Calculated properties

According to TM, MnCoTe2 (P-4m2, No. 115) has a density of states within about 0.2 eV of the Fermi energy of 0.981 states/eV per atom, a mean magnitude of the group velocity on the Fermi surface of 2.903 10⁵ m/s, a spin polarization near the Fermi level of 2.34 % and a maximum site-projected spin moment of 3.303 μB.
According to DFT-r2SCAN, AgCu2Al (Ama2, No. 40) (lattice fixed to that of AgCu2Sn) has a density of states within about 0.2 eV of the Fermi energy of 0.346 states/eV per atom.
At the MS-B86bl level, In3BSb4 (P4/mmm, No. 123) (remark: doubtful) shows a density of states within about 0.2 eV of the Fermi energy of 0.494 states/eV per atom.
At the DFT-HSE06 level, the (11-20) surface of PtAuAg2 (P-6m2) (8.4 Å film) (remark: doubtful: differences from other cells or methods may come from unequal k-meshes, smearings or other settings) shows a density of states within about 0.2 eV of the Fermi energy of 0.282 states/eV per atom.
At the SOGGA level, Sr2Pt3LiSn4 (P-4m2, No. 115) (remark: doubtful) shows a density of states within about 0.2 eV of the Fermi energy of 0.451 states/eV per atom.
According to GAM, SrCu4Sb4 (I4/m) has a density of states within about 0.2 eV of the Fermi energy of 0.308 states/eV per atom.
At the DFT-PBEsol level, Fe3Pt2Pd5 (P4/mmm, No. 123) shows a density of states within about 0.2 eV of the Fermi energy of 0.892 states/eV per atom, a spin polarization near the Fermi level of -32.34 % and a maximum site-projected spin moment of 3.006 μB.
According to DFT-r2SCAN, Zn2Al2Te5 (P-3m1, No. 164) has a density of states within about 0.2 eV of the Fermi energy of 0.124 states/eV per atom.